Simulation summary

Mg2NiPr3Sn4 (Cmcm) by PBE → volume of the conventional unit cell (40 atoms) 1041 Å³, volume per atom 26.02 Å³
Cu3Pd2 (C2/m) by MACE-MPA-0 (machine-learned potential) → volume of the unit cell (10 atoms) 134.8 Å³, volume per atom 13.48 Å³
AlCuS3Se2Zn3 (C222) by HSE06 → cell volume V 826.8 Å³, number of atoms in the cell 40
Al6MoTi (C2/m) by PET-OMat-S (machine-learned potential) → volume of the conventional unit cell 246.6 Å³, number of formula units Z 2, volume per atom 15.42 Å³
CoNiSi (F-43m) by PBE → cell volume (Z = 4) 154.3 Å³
Al16Co2NiY4 (P4/mmm) by PBE → conventional cell volume 405.9 Å³, number of formula units Z 1, volume per atom 17.65 Å³
Ag2GeSi3Sn2Te8 (C2/m) by SevenNet-l3i5 (machine-learned potential) → unit cell volume 866.8 Å³, number of formula units Z 2
Ta5Mo (P4/mmm) by PBEsol → cell volume V 103.2 Å³, number of atoms in the cell 6
cubic GeTe by CHGNet 0.3.0 (machine-learned potential) → unit cell volume 217.2 Å³, number of atoms in the cell 8
Nb3Ru (Fm-3m) by HSE06 → conventional cell volume (16 atoms) 262.1 Å³
PbInCl7 (C2/m) by r2SCAN+rVV10 → unit cell volume 989.6 Å³, number of formula units Z 4, volume per atom 27.49 Å³
MoP2 (Cmc21) by HISS → unit-cell volume (Z = 4) 171.3 Å³
F4K2Mn (I4/mmm) by r²SCAN → unit-cell volume 228.9 Å³, number of atoms in the cell 14
Al4Pu (Imma) by r²SCAN → conventional cell volume 376.2 Å³, number of atoms in the cell 20
CuInO3SeSr2 (P4/nmm) by r²SCAN → conventional cell volume (16 atoms) 269.5 Å³, volume per atom 16.84 Å³
Mg3Y4Zn (P4/mmm) by r²SCAN → unit cell volume (8 atoms) 211.1 Å³
In5Mg4Zn (P4/mmm) by PBEsol → unit cell volume 218.7 Å³, number of atoms in the cell 10
AlGaH2Si2Sr2 (Pm) by PBEsol → unit cell volume 146.0 Å³, number of formula units Z 1
GeSi (P-3m1) by PBE → unit-cell volume (4 atoms) 87.75 Å³
rock-salt SZn (Fm-3m) by SCAN → cell volume V 128.8 Å³, number of formula units Z 4
Cu2BiScSe4 (I-42m) by HSE06 → volume of the conventional unit cell 421.6 Å³, number of formula units Z 2
N2TeZr2 (I4/mmm) by HSE06 → conventional cell volume (10 atoms) 172.9 Å³
Co2LaLuSi2 (Imma) by r²SCAN → unit cell volume 444.2 Å³, number of atoms in the cell 24, volume per atom 18.51 Å³
AuLiTe (F-43m) by HSE06 → volume of the unit cell (Z = 4) 265.8 Å³